First-principles data

Ge2TeS (space group P21/m) | r²SCAN | elastic constant (C44): 29.3 GPa | elastic constant (C55): 7.1 GPa | elastic constant (C66): 12.3 GPa | elastic constant (C15): -1.1 GPa | elastic constant (C25): -4.0 GPa | elastic constant (C35): -1.4 GPa
BaCaGaF7 (space group P2/c, no. 13) | r²SCAN | elastic constant (C44): 22.7 GPa | elastic constant (C55): 22.9 GPa | elastic constant (C66): 37.8 GPa | elastic constant (C15): -4.5 GPa | elastic constant (C25): 6.1 GPa | elastic constant (C35): -3.7 GPa
potassium dibromotetranitroplatinate(IV) (space group P21/c, no. 14) | r²SCAN | elastic constant (C11): 34.3 GPa | elastic constant (C12): 7.0 GPa | elastic constant (C13): 12.5 GPa | elastic constant (C22): 33.2 GPa | elastic constant (C23): 13.5 GPa | elastic constant (C33): 37.4 GPa
W3MoB4 (space group Imm2, no. 44) | r²SCAN | elastic constant (C44): 240 GPa | elastic constant (C55): 238 GPa | elastic constant (C66): 267 GPa